First-principles data

Task: estimate the r2SCAN+U result for ScAl2MoO6 (R-3m).
Answer: site magnetic moment (max.) 1.78 μ_B, magnetisation μ0M 0.00 T and min(E_non-FM) − EFM -99 meV per magnetic atom

Q: What does r²SCAN give for BO8PTh2 (P21/c)?
A: The EFG Vzz (B) is -0.172 ×10²¹ V/m², the ηQ(B) is 0.94, the magnitude of the B quadrupole coupling constant is 0.169 MHz, the highest NQR transition frequency for B is 0.096 MHz, the EFG Vzz (P) is -1.19 ×10²¹ V/m² and the ηQ(P) is 0.37.

Q: What does r²SCAN give for CuFe4Zn5 (P4/mmm) (remark: metallic, and in good metals electrons carry most of the heat)?
A: The B/G ratio is 2.56, the speed of longitudinal sound waves is 5.02 km s⁻¹, the transverse wave speed cT is 2.55 km s⁻¹, the mean sound speed is 2.85 km s⁻¹, the θ_Debye is 366 K and the κph,min is 1.0 W/m·K.

Q: What does r2SCAN+rVV10 give for Cl8K3Na3Sc (R-3m)?
A: The electron band mass is 14.00 m₀.

Task: estimate the r2SCAN+U result for AlCrF6 (R-3) (at 300 K).
Answer: lattice thermal conductivity κL of an individual 100 nm crystallite along the a axis 9.8 W/m·K, lattice thermal conductivity along the b axis within a single 100 nm grain 9.8 W/m·K and κL ∥ c (within one 100 nm grain) 14 W/m·K

Q: What does r²SCAN give for BaGaMg2Si (I4mm)?
A: The modulus of rigidity (G) is 38 GPa and the elastic modulus is 91 GPa.

Q: What does GGA-PBEsol give for CeGeLi (P63/mmc)?
A: The lowest zone-centre optic mode frequency (negative when imaginary) is 48.23 cm⁻¹.

Task: estimate the HLE17 result for Au2Ba4BiP (Pmmm) (+1.12% shear strain between [001] and [010]).
Answer: theoretical min. direct gap 0.932 eV